DFT results

formula; space group; functional; absorption of a small sphere in water (400 to 700 nm) [μm²/μm³]; absorption of a small sphere in water (700 to 1350 nm) [μm²/μm³]
NpEuN3; Imma; r2SCAN meta-GGA; 10; 3.8